Computed values

amorphous Si0.86Al0.14O1.93 was studied in DFT (r2SCAN) (remark: a learned potential made the glass), where its ΔE_form equals -2.923 eV per atom. amorphous Se0.55As0.19Ga0.1S0.09Ge0.07 was studied in r²SCAN+D3 (remark: a learned potential made the glass), where its ΔE_form equals -0.202 eV per atom.